DFT results

LaPt3Au2 (P6/mmm) / r²SCAN / B$_{0}$: 166 GPa
Lu$_{3}$Co (No. 62) / r²SCAN / B$_{0}$: 58 GPa
GeSi$_{5}$ (No. 36) / r²SCAN / B$_{0}$: 82 GPa
titanium beryllide (No. 139) / r²SCAN / B$_{0}$: 129 GPa; vs measured: bulk modulus 134 GPa (298 K, adiabatic)